{"formula": "Cs2LiInF6", "sg": "P63mc", "xc": "r2SCAN meta-GGA", "unit cell volume [Å³]": 340.0, "number of atoms in the cell": 20}
{"formula": "triclinic In4Al3GaO12", "sg": "P-1", "xc": "r2SCAN meta-GGA", "unit-cell volume [Å³]": 199.4, "number of formula units Z": 1}